DFT results

BaVSe3 (Cmc21) / HSE06 / calculated lowest direct bandgap: 0.24 eV
Ag2FI (Cmce, No. 64) / r2SCAN+rVV10 / calculated lowest direct bandgap: 1.41 eV / bandgap calculated with spin–orbit coupling (SOC): 1.03 eV